Computed values

formula; symmetry; case; theory; result
O₂V; Pbca, No. 61; -; r2SCAN+U; "electrons per atom (filled shells, V 3d) 2.9; band centre from the valence band top (filled shells, V 3d) -3.85 eV; electrons per atom (filled shells, O 2p) 4.9; band centre from the valence band top (filled shells, O 2p) -4.28 eV"
Ca2TiSnSi2O10; P-1; Cr on Sn's site; HSE; "transition level above valence band (+1/0) 1.45 eV; transition level below conduction band (+1/0) 3.59 eV; transition level above valence band (0/-1) 2.21 eV; transition level below conduction band (0/-1) 2.84 eV"
CdCu₂S₄Si; I-42m, No. 121; valence-band holes; r2SCAN+SOC; "Seebeck coefficient at 900 K (doping 1e+18 per cm³) 817 μV/K; Seebeck coefficient at 900 K (doping 1e+19 per cm³) 622 μV/K; Seebeck coefficient at 900 K (doping 1e+20 per cm³) 425 μV/K; Seebeck coefficient at 900 K (doping 1e+21 per cm³) 234 μV/K"
Cs₂Ho₂NpSe₆; C2/m, No. 12; -; r2SCAN+rVV10; net moment without 4f moments 0.00 μB per formula unit